ordered BaTe0.25Se0.75 [Pmmm], free holes by HSE06 + SOC => highest power factor normalised by the relaxation time at 300 K with a Seebeck coefficient of magnitude no less than 100 microvolts per K 9.2 ×10¹⁰ W/(m K² s)
DyMgSn [I4/mmm] by r2SCAN => electron population outside the atomic regions per formula unit 0.03